{"formula": "Hf2MnZn6", "sg": "P-3m1, no. 164", "xc": "DFT-r2SCAN", "ΔE_hull [meV/atom]": 47, "cohesive energy of the solid [eV/atom]": 2.93, "total DOS at the Fermi energy [per eV per atom]": 0.53, "bare electronic specific heat coefficient γ [mJ/(mol K²)]": 11.16, "crystal density [g/cc]": 9.46, "formation energy per atom including spin-orbit coupling [eV/atom]": -0.180}
{"formula": "Y5Ru3Ga2", "sg": "I213, no. 199", "xc": "DFT-r2SCAN", "ΔE_hull [meV/atom]": 0.0, "cohesive energy of the solid [eV/atom]": 5.05, "total DOS at the Fermi energy [per eV per atom]": 0.57, "bare electronic specific heat coefficient γ [mJ/(mol K²)]": 13.4, "crystal density [g/cc]": 6.70}
{"formula": "BaSrPdO3", "sg": "C2/m, no. 12", "xc": "DFT-r2SCAN", "vibrational entropy at 50 K [J/(mol K)]": 15.6, "vibrational entropy at 100 K [J/(mol K)]": 52.8, "vibrational entropy at 200 K [J/(mol K)]": 119.4, "vibrational entropy at 298 K [J/(mol K)]": 168.6, "vibrational entropy at 600 K [J/(mol K)]": 265.8, "vibrational entropy at 1000 K [J/(mol K)]": 340.2}
{"formula": "Pt3NiAl4", "sg": "P4/mmm, no. 123", "xc": "PBEsol+DMFT", "γ_el [mJ/(mol K²)]": 6.664}
{"formula": "amorphous CoP alloy (atomic ratio Co:P = 87:13)", "xc": "DFT-r2SCAN", "remark": "a learned potential made the glass", "S_vib at T = 300 K [k_B per atom]": 3.46, "zero-point energy per atom [meV/atom]": 38.6}
{"formula": "MoMnFeAl", "sg": "P4mm", "xc": "DFT-r2SCAN", "ΔE_hull [meV/atom]": 171, "cohesive energy of the solid [eV/atom]": 4.32, "total DOS at the Fermi energy [per eV per atom]": 0.69, "bare electronic specific heat coefficient γ [mJ/(mol K²)]": 6.52, "crystal density [g/cc]": 7.04}
{"formula": "Hf2TiPd4As4", "sg": "Pm", "xc": "DFT-r2SCAN", "ΔE_hull [meV/atom]": 27, "cohesive energy of the solid [eV/atom]": 4.91, "total DOS at the Fermi energy [per eV per atom]": 0.12, "bare electronic specific heat coefficient γ [mJ/(mol K²)]": 3.1, "crystal density [g/cc]": 9.70, "formation energy per atom including spin-orbit coupling [eV/atom]": -0.793}
{"formula": "Ni2Se3", "sg": "R-3m", "case": "on the lattice of Pd2Se3", "xc": "PBEsol+DMFT", "γ_el [mJ/(mol K²)]": 9.910}
{"formula": "VRh8Pt2", "sg": "P-1", "xc": "DFT-r2SCAN", "ΔE_hull [meV/atom]": 45, "cohesive energy of the solid [eV/atom]": 5.57, "total DOS at the Fermi energy [per eV per atom]": 1.25, "bare electronic specific heat coefficient γ [mJ/(mol K²)]": 32.3, "crystal density [g/cc]": 13.72, "formation energy per atom including spin-orbit coupling [eV/atom]": -0.162}
{"formula": "V5Ru4Pt", "sg": "P4/mmm", "xc": "DFT-r2SCAN", "ΔE_hull [meV/atom]": 77, "cohesive energy of the solid [eV/atom]": 5.74, "total DOS at the Fermi energy [per eV per atom]": 0.86, "bare electronic specific heat coefficient γ [mJ/(mol K²)]": 20.2, "crystal density [g/cc]": 10.28, "formation energy per atom including spin-orbit coupling [eV/atom]": -0.318}
{"formula": "Ca2Cu3PdGe2P2", "sg": "C2, no. 5", "case": "(001)-plane biaxial strain: +2.4%, cell clamped out of plane", "xc": "PBEsol+DMFT", "γ_el [mJ/(mol K²)]": 6.14}
{"formula": "Rh5IrPd2", "sg": "I4/mmm, no. 139", "xc": "DFT-r2SCAN", "ΔE_hull [meV/atom]": 44, "cohesive energy of the solid [eV/atom]": 5.28, "total DOS at the Fermi energy [per eV per atom]": 1.28, "bare electronic specific heat coefficient γ [mJ/(mol K²)]": 24.16, "crystal density [g/cc]": 13.55, "formation energy per atom including spin-orbit coupling [eV/atom]": 0.027}